Computed values

Within SOGGA, a neutral Ta vacancy (site 2 of 3) in Ta3Mo3C4 [P4mm] (40-atom cell) is found to have a density of states within about 0.4 eV of the Fermi energy of 0.481 states/eV per atom.